Calculated properties

We ran MN12-SX on BaAg2F8 (space group I422) and found that its theoretical width of the largest electronic gap close to EF is 4.696 eV and its theoretical ε(lowest unoccupied) − ε(highest occupied) is 4.696 eV.